Simulation summary

Ga3Sb3N4As2 (Cm, no. 8) by PET-OMat-S (machine-learned potential) => cell volume (24 atoms) 446.7 Å³
TbBiNi2O6 (R3, no. 146) by r²SCAN+U => cell volume (hexagonal axes, 30 atoms) 359.7 Å³
Ga3Al2N5 (I-4m2, no. 119) by mBEEF => cell volume 218.0 Å³, number of formula units Z 2
Cs3KAu2Bi2 (Pm, no. 6) by HSE06 hybrid DFT => unit cell volume 344.7 Å³, number of formula units Z 1, volume per atom 43.09 Å³
CuBe2GaTe4 (I-4, no. 82) by r2SCAN meta-GGA => cell volume V 397.6 Å³, number of formula units Z 2, volume per atom 24.85 Å³
YbP (Fm-3m) by BLYP => cell volume 188.4 Å³, number of atoms in the cell 8
Bi2RuTiO6 (R3, no. 146) by MACE-MPA-0 (machine-learned potential) => unit cell volume (hexagonal axes) 384.8 Å³, number of formula units Z 3
MnO(SO4) (C2/c, no. 15) by r²SCAN+rVV10 => unit cell volume (28 atoms) 304.1 Å³
BaGeO2 (R-3m, no. 166) by r2SCAN meta-GGA => unit cell volume (hexagonal axes) 1541 Å³, number of formula units Z 18
CoBr3 (C2/m, no. 12) by r²SCAN+U+rVV10 => cell volume V (Z = 4) 408.2 Å³
Mn (Fm-3m, no. 225) by PET-OMat-S (machine-learned potential) => conventional cell volume (4 atoms) 44.71 Å³
NaLiTaNbO6 (R3, no. 146) by DFT (PBE) => unit cell volume (hexagonal axes, 30 atoms) 352.4 Å³
HgZn7Te8 (Pm, no. 6) by PET-OMat-S+D3(BJ) (machine-learned potential) => unit-cell volume 464.1 Å³, number of formula units Z 1
CoCuTe4 (P21/c, no. 14) by MACE-MPA-0 (machine-learned potential) => volume of the conventional unit cell (Z = 2) 270.4 Å³
PbSi2Ge3 (Imm2, no. 44) by DFT-LDA => conventional cell volume 276.2 Å³, number of atoms in the cell 12
NaK3H4 (Pmmm, no. 47) by DFT-LDA => unit cell volume (8 atoms) 150.3 Å³, volume per atom 18.79 Å³